DFT results

When monoclinic Y4CoAl in C2/c is calculated with r2SCAN, the Co-site Vzz is 1.46 ×10²¹ V/m², the asymmetry parameter of the electric field gradient at Co is 0.80, the unsigned quadrupole coupling constant (QCC) of Co is 14.9 MHz, the frequency of the uppermost Co NQR line is 2.96 MHz, the Al-site Vzz is 1.97 ×10²¹ V/m² and the asymmetry parameter of the electric field gradient at Al is 0.63.
We ran r²SCAN+rVV10 on BaMgSbF in P4/nmm (at 300 K) and found that its intragranular κ_lat along the a axis (grain size 100 nm) is 3.5 W m⁻¹ K⁻¹, its intragranular κ_lat along the b axis (grain size 100 nm) is 3.5 W m⁻¹ K⁻¹ and its lattice thermal conductivity κL of an individual 100 nm crystallite along the c axis is 1.9 W m⁻¹ K⁻¹.
We ran r²SCAN+rVV10 on a CuAu (101)/Si3N4 (10−10) (β-silicon nitride type) stack (remark: this method failed its lab check) and found that its interface separation energy is 1.55 J m-2, its W_adh (upper limit 2 × metal surface energy) is 1.55 J m-2 and its contact angle is 84 deg.
When monoclinic Mn2VSbO6 in P21/c is calculated with r²SCAN+U, the mean atomic volume is 10.8 Å³/atom.
We ran MACE-MPA-0 (machine-learned potential) on B33 NiTi (biaxially strained by -0.5% in the (001) plane) and found that its lowest optical phonon frequency at Γ (imaginary shown as negative) is 136.8 cm-1.
We ran r2SCAN on orthorhombic Ba2MgIn3 in Fmmm and found that its spectral reflectance R(λ) at 450 nm is 50 %, its spectral reflectance R(λ) at 550 nm is 48 %, its spectral reflectance R(λ) at 633 nm is 53 % and its spectral reflectance R(λ) at 650 nm is 54 %.
When tetragonal Nb5Al2Sb in I4/mcm is calculated with r2SCAN, the first-neighbor distance r(Al–Al) is 2.54 Å, the distance between the nearest niobium and aluminum atoms is 2.67 Å and the distance between the nearest niobium and antimony atoms is 2.84 Å.
We ran r²SCAN+rVV10 on trigonal LiGaThCl6 in P-31c and found that its energy above hull (E_hull) is 96 meV/atom, its cohesive energy is 4.13 eV per atom, its ρ is 3.44 g cm⁻³ and its E_form (SOC) is -2.031 eV per atom.
When tetragonal HfGeS in P4/nmm is calculated with r2SCAN, the density of states at the Fermi level with spin-orbit coupling is 0.12 per eV per atom.
We ran r²SCAN+U on trigonal La3MnGa5O14 in P321 and found that its E_form is -2.72 eV per atom.
We ran r2SCAN on the (100) surface of pseudowollastonite-type BaGeO3 and found that its surface energy σ is 0.64 J m-2.
When cubic Ta4Ni2C in Fd-3m is calculated with r2SCAN, the E_form is -0.47 eV per atom.
When tetragonal Ag2AuAsSe4 in I-4 is calculated with r²SCAN+rVV10, the mean atomic volume is 25.5 Å³/atom.
We ran r²SCAN+rVV10 on cubic Ca6Sn2NS in Fm-3m and found that its unscreened Drude plasma frequency ħω_p is 2.63 eV, its lowest bulk plasmon energy is 6.02 eV, its αs (opaque sample) is 69 %, its T_lum (film thickness 10 nm) is 42 % and its average interband ε₂ between 800 and 2500 nm is 2.7.
When monoclinic Ba4HoPt3O12 in C2/m is calculated with r2SCAN, the mean atomic volume is 15.0 Å³/atom.
We ran r2SCAN on Ca2SnS3 in Immm and found that its avg. Bader vol. (Ca) is 13.5 Å³, its avg. Bader vol. (Sn) is 22.2 Å³ and its avg. Bader vol. (S) is 31.2 Å³.
When CrFePd14 in P4/mmm is calculated with r2SCAN, the magnetization is 0.17 T and the spin polarisation at the Fermi level is -56 %.
We ran r2SCAN on BaRh2P2 in I4/mmm and found that its mean atomic volume is 19.8 Å³/atom.
We ran LDA on Re3S3SeTe2 in Cm and found that its magnetization M is 0.07 Bohr magnetons per atom.
We ran rVV10 on rhombohedral Te2P2S in R-3m and found that its lowest optical phonon frequency at Γ (imaginary shown as negative) is -73.06 cm-1.
When hexagonal Zr6ZnAs2 in P-62m is calculated with r2SCAN (remark: metallic, and in good metals electrons carry most of the heat), the ratio of bulk modulus to shear modulus is 1.76, the longitudinal wave speed cL is 5.58 km/s, the S-wave velocity VS is 3.17 km/s, the average sound velocity is 3.53 km/s, the θD is 386 K and the amorphous limit of the lattice thermal conductivity is 0.90 W m⁻¹ K⁻¹.
We ran r2SCAN on orthorhombic Ba2Mg2B2TeO10 in Cmce and found that its elastic tensor component C44 is 94.6 GPa, its elastic tensor component C55 is 19.1 GPa and its elastic tensor component C66 is 22.3 GPa.
When monoclinic Sr2ZnO2I2 in C2/m is calculated with PBEsol, the lowest optical phonon frequency at Γ (imaginary shown as negative) is 53.18 cm-1, the ε∞ (isotropic average) is 4.491 and the directionally averaged long-wavelength refractive index is 2.119.
We ran HSE06 on trigonal MgAs2O6 in P-31m and found that its single-crystal elastic constant C33 is 197.5 GPa, its single-crystal elastic constant C44 is 60.35 GPa, its Poisson's ratio (Hill) is 0.256, its speed of sound (longitudinal, polycrystalline) is 7.421 km/s, its transverse acoustic velocity vT in polycrystalline form is 4.252 km/s and its ΘD (elastic) is 654.1 K.